Calculated properties

Compound & Space group & System & Method & Remark & Result \\
\hline
CaCoTeO6 & C2 & - & r2SCAN+U & - & 3d orbital population per Co atom (occupied states) 6.9; centre of gravity of the occupied Co 3d states with respect to the top of the valence band -3.33 eV; 5s orbital population per Te atom (occupied states) 0.7; centre of gravity of the occupied Te 5s states with respect to the top of the valence band -9.18 eV; 5p orbital population per Te atom (occupied states) 1.2; centre of gravity of the occupied Te 5p states with respect to the top of the valence band -5.25 eV \\
β-Ga2O3/β-Al1.25In0.5Ga0.25O3 on β-Ga2O3(010) & - & - & a dielectric-dependent hybrid+SOC & this method failed a lab check: barrier for holes & barrier height for holes going from the first layer to the second layer 0.121 eV \\
RbBr(100) (Fm$\bar{3}$m)/CdS(10$\bar{1}$0) (P6$_3$mc) interface, lattice match 2 & - & - & r2SCAN+rVV10 & - & interface separation energy 0.284 J/m²; shortest interatomic distance across the interface 2.79 Å; interfacial dipole energy -1.27 eV \\
Ni$_5$Ag$_4$ & I4/mmm, tetragonal & - & LDA & - & density of electronic states g(E) within roughly 0.2 eV on either side of the Fermi level 1.406 states/eV per atom; DOS spin polarization near E$_F$ -64.12 %; largest on-site spin moment 0.401 μ_B \\
K3Au3Sb2 & R-3m & 121Sb Mössbauer spectrum & r2SCAN+rVV10 & - & Sb isomer shift relative to InSb 0.73 mm/s; nuclear quadrupole coupling constant of antimony -1.65 mm/s; principal EFG component V$_{zz}$ at the Sb site 3.76 ×10²¹ V/m²; EFG asymmetry parameter η at the Sb site 0.00 \\
RbNaI2 & R-3m & - & r2SCAN+rVV10 & - & conduction-band effective mass 0.32 m_e \\
CuAgZnTiS$_4$ & I$\bar{4}$, tetragonal & - & r2SCAN0 & - & calculated smallest valence-to-conduction band gap at the same k-point 2.978 eV \\
WRh3Ir2 & Pmmn & - & r2SCAN & - & principal EFG component V$_{zz}$ at the W site 9.49 ×10²¹ V/m²; EFG asymmetry parameter η at the W site 0.19 \\